First-principles data

ZrGeO4 (F222)
functional: DFT-PBEsol
conventional cell volume (24 atoms): 299.0 Å³
volume per atom: 12.46 Å³

SnCdAsSb (Cc)
functional: DFT-PBEsol
conventional cell volume (Z = 4): 496.1 Å³

rubidium zirconium fluoride Rb2ZrF6 (Fm-3m)
functional: DFT-r2SCAN
conventional cell volume (Z = 4): 684.0 Å³
volume per atom: 19.00 Å³

hafnium zirconium copper silicide HfZrCuSi4 (Cmcm)
functional: MACE-MPA-0 (machine-learned potential)
conventional cell volume: 441.7 Å³
number of atoms in the cell: 28

SiN (Pnnm)
functional: DFT-r2SCAN
conventional cell volume (Z = 4): 99.61 Å³

intermetallic TiPdAu2 (Pmmn)
functional: DFT-r2SCAN
conventional cell volume: 129.3 Å³
number of atoms in the cell: 8
volume per atom: 16.16 Å³

B2 GaRh (Pm-3m)
functional: PET-MAD-S 1.6 (machine-learned potential)
conventional cell volume: 26.92 Å³
number of atoms in the cell: 2
volume per atom: 13.46 Å³

Li3LuO3 (P21/m)
functional: HSEsol
conventional cell volume: 137.3 Å³
number of formula units Z: 2

B4Se4ClF3 (Amm2)
functional: r2SCAN+D3(BJ)
conventional cell volume: 525.7 Å³
number of formula units Z: 2

bismuth indium nitride Bi2InN3 (P-3m1)
functional: PET-MAD-S 1.6 (machine-learned potential)
conventional cell volume (12 atoms): 182.1 Å³

lithium nickel oxide LiNiO2 (C2/m)
functional: PET-OMat-S (machine-learned potential)
conventional cell volume (Z = 2): 68.68 Å³

manganese carbide Mn2C (Pbcn)
functional: DFT-r2SCAN
conventional cell volume: 125.9 Å³
number of atoms in the cell: 12

MgZn3Cd2S2Se4 (Cm)
functional: DFT-PBEsol
conventional cell volume (Z = 2): 569.1 Å³

Cu3MnV4O14 (P1)
functional: r2SCAN+U
conventional cell volume (22 atoms): 297.0 Å³

RbFeO2 (Fd-3m)
functional: r2SCAN+U
conventional cell volume (32 atoms): 609.6 Å³

VO2F (Pmmn)
functional: r2SCAN+rVV10
conventional cell volume (8 atoms): 102.9 Å³
volume per atom: 12.86 Å³